crystal & space group & system & theory & remark & result \\
\hline
Ga$_{3}$Sc$_{2}$N$_{5}$ & Imm2 & - & PBEsol & - & wavenumber of the lowest-lying optical phonon at the Brillouin zone centre (negative if imaginary) 113.9 1/cm; average high-frequency dielectric constant 6.475; orientationally averaged refractive index in the long-wavelength limit 2.545 \\
GaMg$_{3}$N & Pm$\bar{3}$m & (100)-oriented surface & r²SCAN & - & surface energy 0.86 J m⁻² \\
SrZnO2 & R-3m & at 300 K & r²SCAN & - & lattice thermal conductivity κ$_{L}$ of an individual 100 nm crystallite along the a axis 6.1 W/mK; intragranular κ$_{lat}$ along the b axis (grain size 100 nm) 6.1 W/mK; κ$_{L}$ along c in a single 100 nm grain 9.3 W/mK \\
AlFeVMo & P4mm & - & r²SCAN & doubtful & total magnetic moment per atom 0.73 μB/atom \\
SnCo$_{2}$La$_{2}$ & Cmmm & - & r²SCAN & - & formation energy from the elements -0.32 eV/atom \\
Pd$_{4}$Pt$_{4}$Fe & I4/mmm & same cell size and shape as FePt$_{4}$Ni$_{4}$ & PBEsol & - & calculated energy band gap 0.00 eV \\
Er$_{3}$Na$_{3}$TeS$_{8}$ & R$\bar{3}$m & - & r²SCAN & - & electron effective mass m$_{n}$* (density of states) 0.93 m_0; N$_{C}$ (300 K) 2.3e+19 cm^-3; energy of the next conduction band above the lowest one 0.67 eV; hole effective mass m$_{h}$* 1.1 m_0; valence band DOS mass 5.2 m_0; effective density of states for holes at T = 300 K 3e+20 cm^-3 \\
Sn$_{2}$AgHf & I4/mmm & - & r²SCAN & - & density 10.21 g/cm^3; E$_{compound}$ − E$_{competing}$ phases 192 meV atom⁻¹; atomization energy per atom 3.94 eV/atom; DOS at the Fermi level 0.41 per eV per atom \\
Y$_{8}$Sb$_{3}$Te$_{4}$ & C2/m & - & r²SCAN+rVV10 & - & number of electrons in occupied 5s states per Te atom 1.6; E$_{F}$-referenced center of mass of the occupied Te 5s partial DOS -12.76 eV; number of electrons in occupied 5p states per Te atom 4.5; E$_{F}$-referenced center of mass of the occupied Te 5p partial DOS -4.46 eV \\
NaClO$_{4}$·H$_{2}$O & C2/c & - & r²SCAN & - & second-order elastic constant C$_{11}$ 19.4 GPa; second-order elastic constant C$_{12}$ 14.2 GPa; second-order elastic constant C$_{13}$ 13.4 GPa; second-order elastic constant C$_{22}$ 33.3 GPa; second-order elastic constant C$_{23}$ 8.8 GPa; second-order elastic constant C$_{33}$ 27.4 GPa \\
monoclinic ZrO$_{2}$ & P2$_{1}$/c & Si$_\text{Zr}$–Al$_\text{Zr}$ & HSE06 & the host may rearrange around Al_Zr–Si_Zr(+1) & binding energy of the complex (Al$_\text{Zr}^{0}$ + Si$_\text{Zr}^{+1}$ ⇌ (Al$_\text{Zr}$–Si$_\text{Zr}$)$^{+1}$, > 0 is attractive) 0.89 eV \\
Mo$_{4}$WNb$_{3}$ & P4/mmm & - & r²SCAN & - & average interband ε₂ between 800 and 2500 nm 31 \\
Mg2CdZnO4 & I-42m & +2.4% biaxial strain in the (001) plane & r²SCAN+D3(BJ) & - & ε(0) 7.4 \\
Sr2VO3(PO4) & Cm & - & r²SCAN & signs depend on the cell's orientation & electronic contribution to the Pockels coefficient r$_{11}$ -4.10 pm/V; electronic contribution to the Pockels coefficient r$_{13}$ 0.92 pm/V; electronic contribution to the Pockels coefficient r$_{51}$ 0.97 pm/V; electronic contribution to the Pockels coefficient r$_{62}$ 0.02 pm/V; electronic contribution to the Pockels coefficient r$_{53}$ -0.11 pm/V; electronic contribution to the Pockels coefficient r$_{31}$ -0.11 pm/V \\
Fe$_{8}$Cr & I4/mmm & - & r²SCAN & - & Cr 3d PDOS at E$_{F}$ (states/eV/Cr atom) 0.35; Fe 3d PDOS at E$_{F}$ (states/eV/Fe atom) 0.31 \\
WBaN$_{3}$ & C2/m & - & r²SCAN & - & atomic volume 16.9 Å3/atom \\